r²SCAN+rVV10 gives Ag2AlTe3 (space group Cc) a mean Bader basin volume (Ag) of 24.5 Å³, a mean Bader basin volume (Al) of 8.7 Å³ and a mean Bader basin volume (Te) of 41.4 Å³. r²SCAN+rVV10 gives Sn₂InBr₅ (space group No. 140) a mean Bader basin volume (In) of 29.1 Å³, a mean Bader basin volume (Sn) of 22.9 Å³ and a mean Bader basin volume (Br) of 33.7 Å³.